Compound	Symmetry	Method	Result
Sr3LaNb3O12	R3	DFT-r2SCAN	self-trapped electron level depth 1.43 eV; energy gain on self-trapping of an excess electron 0.56 eV
cubic BeSe (110) covered by hexagonal GaS (0001), lattice match 2	-	r2SCAN+rVV10	separation work 0.184 J m-2; shortest interatomic distance across the interface 3.55 Å; interface dipole potential 0.0155 eV